First-principles data

[r2SCAN] CuPt₄Y₂Si₃ in P4̄m2: calculated band-gap energy (incl. SOC) = 0.00 eV
[r2SCAN+rVV10] SnCe₃Cs₃Se₈ in R3̄m: calculated band-gap energy (incl. SOC) = 0.00 eV
[r2SCAN] NiTaB in Pnma: calculated band-gap energy (incl. SOC) = 0.00 eV
[r2SCAN] AuPt₂Ba₆N in R3: calculated band-gap energy (incl. SOC) = 0.00 eV
[r2SCAN] SnGaMg₅ in P4/mmm: calculated band-gap energy (incl. SOC) = 0.00 eV
[HSE06] PtPdCuSe₄ in Imma: calculated band-gap energy (incl. SOC) = 0.00 eV
[HSE06] AgCu2TeSe in P21/m: calculated band-gap energy (incl. SOC) = 0.00 eV
[r2SCAN] Pt₂Ni₃Mo in C2/m: calculated band-gap energy (incl. SOC) = 0.00 eV
[r2SCAN] Pd₇W in I4/mmm: calculated band-gap energy (incl. SOC) = 0.00 eV
[r2SCAN] NiIrVS4 in Imma: calculated band-gap energy (incl. SOC) = 0.00 eV
[HSE06] La₃PTe₂ in C2/c: calculated band-gap energy (incl. SOC) = 0.00 eV
[HSE06] Ba3RhBi in Pm-3m: calculated band-gap energy (incl. SOC) = 0.00 eV
[HSE06] Ca₀.₅Ba₀.₅F₂ in Pnma, random substitutional alloy (remark: The cell didn't keep the structure that is given, since its atoms lie 0.36 Å (rms) from their sites, so its values are those of a distorted form): calculated band-gap energy (incl. SOC) = 8.90 eV
[r2SCAN] InCuTh in F4̄3m: calculated band-gap energy (incl. SOC) = 0.00 eV
[HSE06] TlS in R3̄m: calculated band-gap energy (incl. SOC) = 0.00 eV [experiment: optical gap = 1.0 eV (TlS II, α-NaFeO2 type, 298 K, high-pressure phase retained at ambient pressure, uncertainty 0.1 eV, optical absorption)]
[HSE06] Pb₆Sb₂AsI₃ in C2/m: calculated band-gap energy (incl. SOC) = 0.00 eV
[r2SCAN+rVV10] Ce₂PbK₃S₆ in C2/m: calculated band-gap energy (incl. SOC) = 0.00 eV
[r2SCAN] Pd₄RhLa₂Sb₃ in P4̄m2: calculated band-gap energy (incl. SOC) = 0.00 eV
[r2SCAN+rVV10] NpAg₃I₂Br₆ in C2/m: calculated band-gap energy (incl. SOC) = 0.00 eV
[HSE06] TlSe-type GaInTe₂ in I4/mcm: calculated band-gap energy (incl. SOC) = 0.00 eV
[HSE06] TaTiN in P4/mmm: calculated band-gap energy (incl. SOC) = 0.00 eV
[r2SCAN+rVV10] Y₆Ge₂PTe₃ in C2/m: calculated band-gap energy (incl. SOC) = 0.00 eV
[r2SCAN] SnNbY in P4/nmm: calculated band-gap energy (incl. SOC) = 0.00 eV
[HSE06] Pt₄MgP₆ in C2/c: calculated band-gap energy (incl. SOC) = 0.00 eV